Task: estimate the PET-OMAD-S (machine-learned potential) result for AlAs$_{4}$In$_{3}$ [#9].
Answer: conventional cell volume 857.7 Å³ and number of atoms in the cell 32

Q: What does r²SCAN give for Mo$_{3}$TaW$_{4}$ [#65]?
A: The conventional cell volume is 257.5 Å³ and the number of formula units Z is 2.

Q: What does r2SCAN+U give for CoCu$_{2}$Fe$_{3}$O$_{24}$P$_{6}$ [#1]?
A: The conventional cell volume is 430.9 Å³, the number of formula units Z is 1 and the volume per atom is 11.97 Å³.

Task: estimate the GGA-PBEsol result for PbCu2SiTe4 [I222].
Answer: conventional cell volume (Z = 2) 423.6 Å³ and volume per atom 26.48 Å³

Q: What does GGA-PBE give for Fe$_{2}$Pd [#69]?
A: The conventional cell volume (12 atoms) is 159.1 Å³.

Q: What does DFT-LDA give for PtS$_{2}$ [#164]?
A: The conventional cell volume (3 atoms) is 49.76 Å³.

Q: What does vdW-DF-cx give for Br$_{6}$PTl$_{3}$ [#225]?
A: The conventional cell volume (Z = 4) is 1327 Å³.

Task: estimate the DFT-LDA result for C54 Ge$_{2}$Ti.
Answer: conventional cell volume 361.8 Å³ and number of formula units Z 8

Q: What does PBE+D3 give for Pb3BiV3O12 [Cc]?
A: The conventional cell volume (76 atoms) is 1262 Å³.

Q: What does r²SCAN give for GaMg$_{6}$Sn$_{5}$ [#10]?
A: The conventional cell volume is 272.2 Å³ and the number of formula units Z is 1.

Task: estimate the AM05 result for HfMoPtTi [#139].
Answer: conventional cell volume 262.1 Å³, number of atoms in the cell 16 and volume per atom 16.38 Å³

Q: What does MACE-MPA-0 (machine-learned potential) give for AlCo$_{6}$Hf$_{3}$In$_{2}$ [#71]?
A: The conventional cell volume is 349.5 Å³ and the number of atoms in the cell is 24.

Task: estimate the PET-OMat-S (machine-learned potential) result for FeIr$_{2}$Mn [#119].
Answer: conventional cell volume (8 atoms) 100.8 Å³

Task: estimate the r²SCAN result for TbB2C2 [P4/mbm].
Answer: conventional cell volume 102.6 Å³, number of atoms in the cell 10 and volume per atom 10.26 Å³

Q: What does HSE give for Ba$_{2}$O$_{6}$SnZr [#225]?
A: The conventional cell volume is 573.8 Å³ and the number of atoms in the cell is 40.

Q: What does MACE-MPA-0 (machine-learned potential) give for Ge$_{4}$Si$_{4}$Ta$_{3}$W [#8]?
A: The conventional cell volume (24 atoms) is 364.4 Å³.

Task: estimate the PET-OMat-S (machine-learned potential) result for W2PtNi [Pmmm].
Answer: conventional cell volume 58.35 Å³ and number of atoms in the cell 4

Q: What does r²SCAN give for Ba$_{3}$GeO$_{18}$Pb$_{3}$Ti$_{5}$ [#8]?
A: The conventional cell volume (60 atoms) is 784.2 Å³.

Task: estimate the r²SCAN result for Ag$_{3}$In$_{3}$Zr$_{2}$ [#47].
Answer: conventional cell volume 163.2 Å³ and number of formula units Z 1

Q: What does r2SCAN+rVV10 give for full-Heusler GeLiPd$_{2}$?
A: The conventional cell volume (Z = 4) is 217.4 Å³ and the volume per atom is 13.59 Å³.

Q: What does DFT-LDA give for HfVAl2 [P4/mmm]?
A: The conventional cell volume is 62.17 Å³ and the number of formula units Z is 1.

Task: estimate the r2SCAN+D4 result for HgO$_{6}$V$_{2}$ [#12].
Answer: conventional cell volume 219.4 Å³, number of atoms in the cell 18 and volume per atom 12.19 Å³

Task: estimate the HSE result for In$_{3}$MgO [#221].
Answer: conventional cell volume 112.6 Å³ and number of formula units Z 1

Q: What does GGA-PBEsol give for Co$_{2}$FeGa$_{4}$ [#139]?
A: The conventional cell volume (14 atoms) is 178.7 Å³ and the volume per atom is 12.77 Å³.